Crystal	Symmetry	expt.	Functional	Result
TbPS	Pnma	-	r2SCAN shifted to the HSE06 gap	RI (long-wavelength limit) 3.21; ion-clamped dielectric constant 10.3; real refractive index (589 nm) 3.59; Δn (long-wavelength limit) 0.329; birefringence at 589 nm 0.663; optical absorption edge at 1 μm⁻¹ (direct transitions only) 1.51 eV
MgCdTe$_{2}$	R3m	-	r2SCAN shifted to the HSE06 gap + spin-orbit coupling	RI (long-wavelength limit) 2.46; ion-clamped dielectric constant 6.05; real refractive index (589 nm) 2.76; Δn (long-wavelength limit) 0.008; birefringence at 589 nm 0.052; optical absorption edge at 1 μm⁻¹ (direct transitions only) 2.08 eV
benzenesulfonamide	Pc	-	r2SCAN+rVV10 shifted to the HSE06 gap	RI (long-wavelength limit) 1.76; ion-clamped dielectric constant 3.09; real refractive index (589 nm) 1.80; Δn (long-wavelength limit) 0.187; birefringence at 589 nm 0.213; Abbe's number 26
BaZrTe$_{3}$	Pnma	-	r2SCAN shifted to the HSE06 gap + spin-orbit coupling	RI (long-wavelength limit) 4.80; ion-clamped dielectric constant 23.0; real refractive index (589 nm) 3.65; Δn (long-wavelength limit) 2.627; birefringence at 589 nm 0.667; optical absorption edge at 1 μm⁻¹ (direct transitions only) 0.28 eV
demicheleite-(Br) (bismuth sulfobromide)	-	-	r2SCAN shifted to the HSE06 gap + spin-orbit coupling	RI (long-wavelength limit) 2.90; ion-clamped dielectric constant 8.41; real refractive index (589 nm) 3.39; Δn (long-wavelength limit) 0.317; birefringence at 589 nm 0.524; optical absorption edge at 1 μm⁻¹ (direct transitions only) 2.19 eV
AsP$_{2}$BrO$_{8}$	C2/m	-	r2SCAN shifted to the HSE06 gap	RI (long-wavelength limit) 1.71; ion-clamped dielectric constant 2.91; real refractive index (589 nm) 1.73; Δn (long-wavelength limit) 0.236; birefringence at 589 nm 0.262; Abbe's number 35
Li$_{2}$U$_{4}$W$_{4}$O$_{25}$	C2/c	-	r2SCAN shifted to the HSE06 gap	RI (long-wavelength limit) 2.07; ion-clamped dielectric constant 4.28; real refractive index (589 nm) 2.13; Δn (long-wavelength limit) 0.067; birefringence at 589 nm 0.075; Abbe's number 23
G-type lanthanum disilicate	-	La2Si2O7 (phase not stated): refractive index 1.762 (at 589 nm, greatest principal value)	r2SCAN shifted to the HSE06 gap	RI (long-wavelength limit) 1.74; ion-clamped dielectric constant 3.04; real refractive index (589 nm) 1.76; Δn (long-wavelength limit) 0.005; birefringence at 589 nm 0.005; Abbe's number 59